Simulation summary

Q: What does r²SCAN+rVV10 give for BiAgSeCl2 in Cmcm?
A: The magnetic moment is 0.00 μB/formula unit.

Q: What does r²SCAN give for Ga2Sc3 in P4/mbm?
A: The magnetic moment is 0.00 μB/formula unit.